DFT results

LaNi4Bi12 (Im-3)
functional: r2SCAN+rVV10
single-crystal elastic constant C11: 116 GPa
single-crystal elastic constant C12: 49.6 GPa
single-crystal elastic constant C44: 15.9 GPa

Te3Y8 (R-3m, rhombohedral)
functional: PBEsol
atomic volume: 30.5 Å3/atom

cubic perovskite KO3Os
functional: r²SCAN
density: 7.81 g/cc
E_compound − E_competing phases: 43 meV per atom
cohesive energy (E_coh): 4.93 eV atom⁻¹

(100)-oriented AuNb surface (Cmme, orthorhombic), 7.2 Å thick layer
functional: rVV10
vacuum work function: 4.76 eV

B6La (Pm-3m, cubic)
functional: vdW-DF2
B_0: 165 GPa
experiment: bulk modulus = 170 GPa (single crystal, 200 K, ultrasonic)

Ge2OS6Sr2Zn (P-421m, tetragonal)
functional: r²SCAN
ε(0): 8.5

Ca4GeBr5 (C2/m)
functional: r2SCAN+rVV10
plasma frequency: 1.58 eV
v_F,rms: 3.09 ×10⁵ m/s
interconnect figure of merit ρλ: 99.0 ×10⁻¹⁶ Ω m²
minimum plasma frequency: 0.13 eV
Drude plasma energy (maximum over directions): 2.70 eV
resistivity scaling figure of merit ρλ for the best axis: 38.0 ×10⁻¹⁶ Ω m²

GaIn3Sr4 (Pmm2, orthorhombic)
functional: r²SCAN
orbital-resolved DOS at E_F for Sr 4d (eV⁻¹ per Sr atom): 0.38
orbital-resolved DOS at E_F for In 5s (eV⁻¹ per In atom): 0.020
orbital-resolved DOS at E_F for In 5p (eV⁻¹ per In atom): 0.55
orbital-resolved DOS at E_F for Ga 4s (eV⁻¹ per Ga atom): 0.022
orbital-resolved DOS at E_F for Ga 4p (eV⁻¹ per Ga atom): 0.65

BeBr5RbSn (C2/c, monoclinic)
functional: r2SCAN+rVV10
average Bader charge of Rb: 0.86 e
average Bader charge of Be: 1.69 e
average Bader charge of Sn: 1.21 e
average Bader charge of Br: -0.75 e

PdRh3Y4 (P4/mmm, tetragonal)
functional: r²SCAN
density of states at the Fermi level: 0.53 per eV per atom

Ru3V2 (I4/mmm, tetragonal)
functional: r²SCAN
V_zz(V): 1.68 ×10²¹ V/m²
vanadium electric field gradient (EFG) asymmetry parameter: 0.00
magnitude of the V quadrupole coupling constant: 2.11 MHz
highest NQR transition frequency for V: 0.452 MHz

C8H16Cl2S2Se (C2/c, monoclinic)
functional: r2SCAN+rVV10
G: 7.0 GPa
Young's modulus: 17.9 GPa
Poisson's ratio: 0.28
density: 1.83 g/cc
B: 13.7 GPa
universal anisotropy: 0.71

(010)-oriented C15H16AgN3O3S surface (P-1, triclinic), H (out of 3 H) termination above H, a half layer of C, C, 2 H, H, C, 2 H (out of 3 H) and C, from the bulk band edges
functional: r2SCAN+rVV10
surface ionization potential: 4.43 eV

Cu4HfS4 (I-42m)
functional: r²SCAN
largest squared electromechanical coupling factor for thickness-shear vibration: 0.1 %
largest effective transverse piezoelectric coefficient of a clamped film: 0.12 C/m2
largest energy harvesting figure of merit e_31,f²/ε: 0.2 GPa

YbCoIn5 (P4/mmm)
functional: r²SCAN
ratio of absorption cross-section to particle volume for a small sphere suspended in water at wavelengths of 400 to 700 nm: 11 μm²/μm³
ratio of absorption cross-section to particle volume for a small sphere suspended in water at wavelengths of 700 to 1350 nm: 3.3 μm²/μm³

KLaRbTe4Y (P2/m, monoclinic), -0.8% (001) biaxial strain
functional: SOGGA
lowest zone-centre optic mode frequency (negative when imaginary): 43.94 cm-1

BaO5PdY2 (P4/mbm, tetragonal), T = 600 K
functional: r²SCAN
50% thermal conductivity accumulation frequency at 100 nm grain size: 87 cm-1
90% thermal conductivity accumulation frequency at 100 nm grain size: 430 cm-1

(101)-oriented N3Zr4 surface (I4/mmm, tetragonal), Zr termination above ZrN and, on the other side, ZrN termination above ZrN and ZrN
functional: r²SCAN
mean E_surf: 2.22 J m-2
average isotropic surface stress (positive = tensile): 2.1 N/m

Cu3OsCl8 (C222)
functional: r²SCAN
heat of formation: -0.65 eV atom⁻¹

Fr2Rh3S4 (Fmmm)
functional: r2SCAN+rVV10
hull distance: 0.0 meV per atom
density: 6.24 g/cc
ΔH_f (incl. SOC): -0.822 eV atom⁻¹

CuOSSc (P4/nmm, tetragonal)
functional: r²SCAN
remark: without LO-TO splitting
top zone-centre optical mode: 592 cm-1

La2O7Si2 (C2/m, monoclinic)
functional: r²SCAN
electron effective mass: 0.73 m₀

Pb3Bi2Te2Se4 (R-3m)
functional: HSE06+D3
heat of formation: -0.48 eV atom⁻¹

As4Cu2O16Zn3 (P1, triclinic)
functional: r2SCAN+U
density: 4.71 g/cc
E_compound − E_competing phases: 114 meV per atom

AgCoScF6 (P-31c)
functional: r2SCAN+U
V_zz(Ag): -0.185 ×10²¹ V/m²
silver electric field gradient (EFG) asymmetry parameter: 0.00
V_zz(Co): 9.51 ×10²¹ V/m²
cobalt electric field gradient (EFG) asymmetry parameter: 0.00
magnitude of the Co quadrupole coupling constant: 96.6 MHz
highest NQR transition frequency for Co: 20.7 MHz

(100)-oriented Au4Ti3 surface (I4/mmm, tetragonal), 8.4 Å thick layer
functional: r²SCAN
net magnetization: 0.28 Bohr magnetons per atom

La12Zn3Al (P4/mmm)
functional: r2SCAN+SOC
heat of formation: -0.12 eV atom⁻¹

layered perovskite O4RuSr2 (I4/mmm, tetragonal)
functional: revPBE+D3
speed of sound for longitudinal waves: 6.15 km/s
speed of sound (shear): 3.28 km/s
Debye temperature: 455 K
experiment: Debye temperature = 417 K (polycrystal, calorimetric, low-temperature limit, fit 4-12 K, relaxation calorimetry)

CoGa8Zr2 (P4/mmm, tetragonal)
functional: r²SCAN
average interband contribution to Im(ε) in the 800–2500 nm range: 39

C13H32Br2N2O2 (P1, triclinic)
functional: HSE06
theoretical E_gap: 6.17 eV

Fe4MoRh (F-43m, cubic)
functional: r²SCAN
atomic volume: 12.6 Å3/atom

FePdZr4 (P4/mcc, tetragonal)
functional: r²SCAN
density of states at the Fermi level: 1.10 per eV per atom